{"formula": "FrGaH3", "sg": "C2/m", "xc": "r2SCAN shifted to the HSE06 gap", "refractive index at 589 nm (at 29° from c)": 1.84, "refractive index at 589 nm (along b)": 1.89, "refractive index at 589 nm (at 21° from a)": 1.98}